At the r2SCAN shifted to the HSE06 gap level, RbBeCmF6 (space group P21/m) shows a lowest photon energy with direct absorption coefficient α_dir ≥ 1 μm⁻¹ of 7.67 eV, a calculated onset–gap separation (E_onset − E_gap) of 0.12 eV, a lowest photon energy with direct absorption coefficient α_dir ≥ 10 μm⁻¹ of 9.34 eV, a direct contribution to the absorption coefficient at 589 nm of 0.00 per μm and a theoretical maximum power conversion efficiency of a 0.5 μm thick solar cell from direct absorption of 0.0 %.
At the r2SCAN shifted to the HSE06 gap level, Li₂Ga₂Se₃S (space group No. 5) shows a lowest photon energy with direct absorption coefficient α_dir ≥ 1 μm⁻¹ of 3.48 eV, a calculated onset–gap separation (E_onset − E_gap) of 0.09 eV, a lowest photon energy with direct absorption coefficient α_dir ≥ 10 μm⁻¹ of 4.03 eV, a direct contribution to the absorption coefficient at 589 nm of 0.00 per μm and a theoretical maximum power conversion efficiency of a 0.5 μm thick solar cell from direct absorption of 1.4 %.
According to r2SCAN shifted to the HSE06 gap, AcPaSi₂O₈ (space group No. 119) has a lowest photon energy with direct absorption coefficient α_dir ≥ 1 μm⁻¹ of 4.33 eV, a calculated onset–gap separation (E_onset − E_gap) of 0.05 eV, a lowest photon energy with direct absorption coefficient α_dir ≥ 10 μm⁻¹ of 4.46 eV, a direct contribution to the absorption coefficient at 589 nm of 0.00 per μm and a theoretical maximum power conversion efficiency of a 0.5 μm thick solar cell from direct absorption of 0.0 %.
At the r2SCAN+rVV10 shifted to the HSE06 gap level, C₁₆H₁₂ClNOS (space group No. 2) shows a lowest photon energy with direct absorption coefficient α_dir ≥ 1 μm⁻¹ of 3.89 eV, a calculated onset–gap separation (E_onset − E_gap) of 0.09 eV, a lowest photon energy with direct absorption coefficient α_dir ≥ 10 μm⁻¹ of 4.15 eV, a direct contribution to the absorption coefficient at 589 nm of 0.00 per μm and a theoretical maximum power conversion efficiency of a 0.5 μm thick solar cell from direct absorption of 0.1 %.
According to r2SCAN+rVV10 shifted to the HSE06 gap, Na₃TlIn₂Br₆ (space group No. 12) has a lowest photon energy with direct absorption coefficient α_dir ≥ 1 μm⁻¹ of 3.50 eV, a calculated onset–gap separation (E_onset − E_gap) of 0.52 eV, a lowest photon energy with direct absorption coefficient α_dir ≥ 10 μm⁻¹ of 3.81 eV, a direct contribution to the absorption coefficient at 589 nm of 0.00 per μm and a theoretical maximum power conversion efficiency of a 0.5 μm thick solar cell from direct absorption of 1.1 %.
According to r2SCAN shifted to the HSE06 gap, NaLa(NH2)4 (space group Cc) has a lowest photon energy with direct absorption coefficient α_dir ≥ 1 μm⁻¹ of 4.57 eV, a calculated onset–gap separation (E_onset − E_gap) of 0.44 eV, a lowest photon energy with direct absorption coefficient α_dir ≥ 10 μm⁻¹ of 5.32 eV, a direct contribution to the absorption coefficient at 589 nm of 0.00 per μm and a theoretical maximum power conversion efficiency of a 0.5 μm thick solar cell from direct absorption of 0.0 %.
At the r2SCAN+rVV10 shifted to the HSE06 gap level, uranyl metaborate (UB₂O₆) (space group No. 15) shows a lowest photon energy with direct absorption coefficient α_dir ≥ 1 μm⁻¹ of 4.86 eV, a calculated onset–gap separation (E_onset − E_gap) of 0.08 eV, a lowest photon energy with direct absorption coefficient α_dir ≥ 10 μm⁻¹ of 5.37 eV, a direct contribution to the absorption coefficient at 589 nm of 0.00 per μm and a theoretical maximum power conversion efficiency of a 0.5 μm thick solar cell from direct absorption of 0.0 %.
At the r2SCAN+rVV10 shifted to the HSE06 gap level, KNaB2Cl8 (space group R-3) shows a lowest photon energy with direct absorption coefficient α_dir ≥ 1 μm⁻¹ of 7.60 eV, a calculated onset–gap separation (E_onset − E_gap) of 0.10 eV, a lowest photon energy with direct absorption coefficient α_dir ≥ 10 μm⁻¹ of 7.85 eV, a direct contribution to the absorption coefficient at 589 nm of 0.00 per μm and a theoretical maximum power conversion efficiency of a 0.5 μm thick solar cell from direct absorption of 0.0 %.